| crystal | space group | case | functional | remark | result |
|---|---|---|---|---|---|
| a-Se-Ag-Ge-Sb (18 at.% Ag, 17 at.% Ge and 17 at.% Sb, balance Se) | - | - | r2SCAN with HSE06's shift | a learned potential made the glass | real part of the refractive index at 1550 nm 3.452 |
| Rb2CdSnSe4 | #121 | Mössbauer signal from 119Sn nuclei | r2SCAN+rVV10 | - | tin isomer shift referenced to SnO2 or CaSnO3 1.55 mm/s; electric quadrupole splitting at the tin nucleus 0.25 mm/s; EFG tensor eigenvalue Vzz for Sn -2.99 ×10²¹ V/m²; quadrupole asymmetry parameter for tin 0.00 |
| TlCaCrCl6 | #163 | - | r2SCAN+U+rVV10 | - | average QTAIM charge of Tl 0.80 e; average QTAIM charge of Ca 1.60 e; average QTAIM charge of Cr 1.67 e; average QTAIM charge of Cl -0.68 e |
| TmAgTe2 | #164 | - | r2SCAN+rVV10 | - | single-axis rms displacement u_rms (Ag, 0 K) 0.055 Å; single-axis rms displacement u_rms (Tm, 0 K) 0.036 Å; single-axis rms displacement u_rms (Te, 0 K) 0.038 Å |
| TiVW4 | C2/m | - | r2SCAN | - | resistivity × MFP, worst axis 9.49 ×10⁻¹⁶ Ω m²; current spin polarisation P 12 % |
| 2H-MoS2 | P63/mmc | Rh on Mo's site | HSE06 | - | E_ZPL (electron capture, initial charge 0) 0.74 eV; relaxation energy for electron capture in charge state 0 0.13 eV; mean energy of the phonons coupled to electron capture by a center of charge 0 23 meV; lower bound on the Huang–Rhys factor S for electron capture in charge state 0 5.6; classical electron capture barrier for charge state 0 0.70 eV; emission maximum assuming radiative electron capture by a center of charge 0 0.61 eV |
| Ca5Y3Mn3Ti5O24 | #1 | - | HSE06 | - | theoretical band gap Eg 1.59 eV |
| K3Ca2BiO6 | #12 | - | r2SCAN | - | energy separation between the two highest valence bands 0.01 eV |
| GdMnGe2O7 | Cmme | at 600 K | r2SCAN+U | - | median MFP of heat-carrying phonons 20 nm; thermal-conductivity-weighted median phonon group velocity 2.9 km/s; median phonon lifetime (heat-carrying modes) 5.8 ps |
| Cs3Pm2SmTe6 | #12 | - | r2SCAN+rVV10 shifted to the HSE06 gap | - | refractive index n for 589 nm light polarised normal to (001) 2.64; n (E ∥ a, λ = 589 nm) 2.89; refractive index nb at 589 nm 2.89 |
| Ti6TaIn5 | Cmmm | - | HSE06 | - | theoretical band gap Eg 0.00 eV |
| Li2SnSe3 | #9 | n-type conduction | HSE06 + spin-orbit coupling | - | largest ratio of power factor to scattering time at 300 K with a thermopower of at least 100 μV/K in magnitude 2.5 ×10¹⁰ W/(m K² s); largest ratio of power factor to scattering time at 600 K with a thermopower of at least 100 μV/K in magnitude 14 ×10¹⁰ W/(m K² s) |
| HfZrCuIn | P4mm | - | r2SCAN | - | resistivity × MFP, worst axis 26.1 ×10⁻¹⁶ Ω m² |
| amorphous Si95Ba5 oxide | - | - | r2SCAN+rVV10 | a learned potential made the glass | volumetric mass density 2.48 g cm⁻³ |
| BaSr5S6 | #12 | - | r2SCAN+rVV10 shifted to the HSE06 gap | - | static refractive index n(0) 2.08; ε_inf 4.32; index of refraction n for 589 nm light 2.16; long-wavelength refractive-index anisotropy 0.001; birefringence value (Δn) at λ = 589 nm 0.001; Abbe coefficient 18 |
| Am2(CN2)Cl2 | C2/m | - | r2SCAN | - | magnetization 1.14 T |
| La2Pd4ZnAs3 | #115 | - | r2SCAN | - | interband part of Im ε(ω) at a photon energy of 0.5 eV 73; interband part of Im ε(ω) at a photon energy of 0.75 eV 34; interband part of Im ε(ω) at a photon energy of 1 eV 20; interband part of Im ε(ω) at a photon energy of 1.25 eV 17; interband part of Im ε(ω) at a photon energy of 1.5 eV 16; interband part of Im ε(ω) at a photon energy of 2 eV 13 |
| Y8GeTe4S3 | R-3m | - | r2SCAN+rVV10 | - | plasma energy ħω_p 3.07 eV; RMS Fermi velocity 4.77 ×10⁵ m/s; resistivity–mean free path product (ρλ) 27.1 ×10⁻¹⁶ Ω m²; minimum plasma frequency 2.04 eV; Drude plasma energy (maximum over directions) 3.48 eV; figure of merit ρλ along the optimal transport axis 21.6 ×10⁻¹⁶ Ω m² |
| La4Cu8Ge2SbP5 | Fmm2 | - | r2SCAN | - | crystal density 6.976 g cm⁻³; ⟨dNN⟩ 2.547 Å; lattice parameter along the a axis 8.497 Å; cell parameter along the b axis 8.509 Å; c 19.57 Å; Sb–neighbour distance averaged over the 4 closest atoms 2.667 Å |
| TmIr3Ge7 | #167 | - | r2SCAN | - | formation energy from the elements -0.47 eV/atom |
| YPtSb | F-43m | holes | r2SCAN + spin-orbit coupling | The undoped crystal's own electrons and holes change the coefficient by 10 μV/K or more up to 10¹⁸ per cm³ at 600 K and up to 10¹⁹ at 900 K, and the second set's often at heavier doping and lower temperature too. Those values hang on the gap, and on giving electrons and holes the same relaxation time. HSE06 gives these bands a gap of 0.58 eV | largest ratio of power factor to scattering time at 900 K with a thermopower of at least 100 μV/K in magnitude 21 ×10¹⁰ W/(m K² s) |
| BaSr2CaS4 | #65 | - | r2SCAN | - | mean high-frequency relative permittivity 4.418; directionally averaged long-wavelength refractive index 2.102 |
| KTlHfF6 | #163 | - | r2SCAN shifted to the HSE06 gap | - | photon energy hν at the 1 per micron onset of direct absorption 6.06 eV; theoretical absorption threshold measured from the band-gap energy 0.02 eV; photon energy hν at the 10 per micron onset of direct absorption 6.58 eV; α at 589 nm (direct transitions only) 0.00 per μm; maximum theoretical PV efficiency for a 0.5-micrometer-thick absorber (direct absorption only) 0.0 % |
| Li2TlCoO4 | I-42m | - | r2SCAN+U | - | formation energy from the elements -1.42 eV/atom |